At the r2SCAN meta-GGA level, Sr3ZnIn2 (space group Cmmm) shows a real dielectric function ε1(633 nm) of -7.6 and an imaginary part of the dielectric constant at a wavelength of 633 nm of 12.

At the r2SCAN meta-GGA level, Y2Ru2Al (space group Cmce) shows a real dielectric function ε1(633 nm) of -1.5 and an imaginary part of the dielectric constant at a wavelength of 633 nm of 19.

At the r2SCAN meta-GGA level, monoclinic AgBaMg11 (space group No. 12) shows a real dielectric function ε1(633 nm) of -23 and an imaginary part of the dielectric constant at a wavelength of 633 nm of 16.

According to r2SCAN meta-GGA, orthorhombic Al5Ir3La2 (space group No. 72) has a real dielectric function ε1(633 nm) of 2.8 and an imaginary part of the dielectric constant at a wavelength of 633 nm of 16.

According to r2SCAN meta-GGA, cubic MgNiScZn (space group No. 216) has a real dielectric function ε1(633 nm) of -5.2 and an imaginary part of the dielectric constant at a wavelength of 633 nm of 10.

At the r2SCAN meta-GGA level, orthorhombic Al2CaIn2Ir (space group No. 51) shows a real dielectric function ε1(633 nm) of 14 and an imaginary part of the dielectric constant at a wavelength of 633 nm of 27.

According to r2SCAN meta-GGA, monoclinic In2Pd8Pt (space group No. 12) has a real dielectric function ε1(633 nm) of -9.6 and an imaginary part of the dielectric constant at a wavelength of 633 nm of 18.

According to r2SCAN meta-GGA, WIr2 (space group Pnma) has a real dielectric function ε1(633 nm) of 17 and an imaginary part of the dielectric constant at a wavelength of 633 nm of 34.

At the r2SCAN meta-GGA level, ZnGaSn (space group F-43m) shows a real dielectric function ε1(633 nm) of -34 and an imaginary part of the dielectric constant at a wavelength of 633 nm of 19.

At the r2SCAN meta-GGA level, rhombohedral InRhSc4Zn2 (space group No. 166) shows a real dielectric function ε1(633 nm) of 1.4 and an imaginary part of the dielectric constant at a wavelength of 633 nm of 14.

According to r2SCAN meta-GGA, C14 Laves phase ErOs2 has a real dielectric function ε1(633 nm) of -1.8 and an imaginary part of the dielectric constant at a wavelength of 633 nm of 35.

At the r2SCAN meta-GGA level, hexagonal AuErSn (space group No. 186) shows a real dielectric function ε1(633 nm) of 24 and an imaginary part of the dielectric constant at a wavelength of 633 nm of 28.

At the r2SCAN meta-GGA level, rhombohedral C2NbV (space group No. 166) shows a real dielectric function ε1(633 nm) of 3.9 and an imaginary part of the dielectric constant at a wavelength of 633 nm of 14.

At the r2SCAN+rVV10 level, orthorhombic Ba2Se3Te (space group No. 71) shows a real dielectric function ε1(633 nm) of 4.0 and an imaginary part of the dielectric constant at a wavelength of 633 nm of 1.3.

According to r2SCAN meta-GGA, monoclinic NiSe4Zr2 (space group No. 8) has a real dielectric function ε1(633 nm) of 7.6 and an imaginary part of the dielectric constant at a wavelength of 633 nm of 9.8.

At the r2SCAN meta-GGA level, Mg2HfTa3N6 (space group C2/m) shows a real dielectric function ε1(633 nm) of -4.5 and an imaginary part of the dielectric constant at a wavelength of 633 nm of 12.

According to r2SCAN meta-GGA, tetragonal FeZnZr2 (space group No. 123) has a real dielectric function ε1(633 nm) of 5.0 and an imaginary part of the dielectric constant at a wavelength of 633 nm of 18.

According to r2SCAN meta-GGA, tetragonal IrRuY2 (space group No. 123) has a real dielectric function ε1(633 nm) of -3.6 and an imaginary part of the dielectric constant at a wavelength of 633 nm of 9.4.

According to r2SCAN meta-GGA, tetragonal Nb2Rh9Sc (space group No. 123) has a real dielectric function ε1(633 nm) of 1.0 and an imaginary part of the dielectric constant at a wavelength of 633 nm of 44.

At the r2SCAN meta-GGA level, tetragonal CuNiZn2 (space group No. 123) shows a real dielectric function ε1(633 nm) of -11 and an imaginary part of the dielectric constant at a wavelength of 633 nm of 10.

At the r2SCAN meta-GGA level, Mg2PtSi (space group P63/mmc) shows a real dielectric function ε1(633 nm) of 9.2 and an imaginary part of the dielectric constant at a wavelength of 633 nm of 17.

At the r2SCAN meta-GGA level, Sc3HfAu4 (space group R-3m) shows a real dielectric function ε1(633 nm) of -2.5 and an imaginary part of the dielectric constant at a wavelength of 633 nm of 7.2.

According to r2SCAN meta-GGA, MgZr5Rh6 (space group Immm) has a real dielectric function ε1(633 nm) of 0.24 and an imaginary part of the dielectric constant at a wavelength of 633 nm of 12.

According to r2SCAN+rVV10, trigonal AgBr9Cs3Tl2 (space group No. 164) has a real dielectric function ε1(633 nm) of 2.8 and an imaginary part of the dielectric constant at a wavelength of 633 nm of 4.8.